Calculated properties

compound; symmetry; case; theory; result
Al2 Pd1 Zr1; P4/mmm, #123; -; r2SCAN meta-GGA; "average Bader volume per Zr atom 17.4 Å³; average Bader volume per Pd atom 23.3 Å³; average Bader volume per Al atom 12.8 Å³"
WMoC; Pca21; -; r2SCAN meta-GGA; "a-axis lattice constant 6.073 Å; lattice parameter b 4.725 Å; cell parameter along the c axis 5.214 Å; ρ_calc 12.95 g/cm3; mean nearest-neighbour distance 2.103 Å; min. C–1NN distance 2.103 Å"
C6H4Cu2N2S2; Ama2, #40; -; r²SCAN+rVV10; "linear pressure coefficient of E_g -75.3 meV/GPa; calculated ∂E_g/∂(ln V) 2.83 eV; calculated slope of the minimum direct gap vs. ln(V/V_0) 2.75 eV; modulus of hydrostatic compression 37.6 GPa"
Pt5Al; P-62m; neutral H interstitial, 36-atom cell; r2SCAN meta-GGA; density of states within about 0.4 eV of the Fermi energy 0.844 states/eV per atom